{"compound": "MoNbBa2O6", "space_group": "Fm-3m", "method": "r²SCAN+U", "distance to the convex hull [meV per atom]": 0.0, "theoretical density [g/cm^3]": 6.67}
{"compound": "CdSrBaSbP", "space_group": "Cmc21", "method": "r²SCAN+rVV10", "distance to the convex hull [meV per atom]": 6, "atomisation energy per atom [eV per atom]": 3.46, "theoretical density [g/cm^3]": 5.14, "energy of formation including the spin-orbit interaction [eV per atom]": -1.094}
{"compound": "C12H23NO4", "space_group": "Cc", "method": "r²SCAN+rVV10", "distance to the convex hull [meV per atom]": 84, "atomisation energy per atom [eV per atom]": 4.43, "theoretical density [g/cm^3]": 1.29}
{"compound": "C24H28N4O4", "space_group": "P-1", "method": "r²SCAN+rVV10", "distance to the convex hull [meV per atom]": 297, "atomisation energy per atom [eV per atom]": 4.74, "theoretical density [g/cm^3]": 1.42}
{"compound": "N2H8SnCl6", "space_group": "Fm-3m", "method": "r²SCAN+rVV10", "distance to the convex hull [meV per atom]": 15, "atomisation energy per atom [eV per atom]": 3.21, "theoretical density [g/cm^3]": 2.40, "energy of formation including the spin-orbit interaction [eV per atom]": -0.883, "experiment": "density = 2.4 g/cm³ (cubic, single crystal, 292 K), formation enthalpy = -1237 kJ/mol (single crystal, 298 K)"}
{"compound": "Bi2ErRb3S6", "space_group": "C2/m", "method": "r²SCAN+rVV10", "remark": "4f levels left out", "distance to the convex hull [meV per atom]": 0.0, "theoretical density [g/cm^3]": 5.17, "energy of formation including the spin-orbit interaction [eV per atom]": -1.301}
{"compound": "CsRbCuF4", "space_group": "Cmcm", "method": "r²SCAN+U", "distance to the convex hull [meV per atom]": 24, "theoretical density [g/cm^3]": 4.72}
{"compound": "ordered Cd0.75Zn0.25Br2", "space_group": "R-3m", "method": "r²SCAN+rVV10", "distance to the convex hull [meV per atom]": 18, "atomisation energy per atom [eV per atom]": 2.48, "theoretical density [g/cm^3]": 5.17}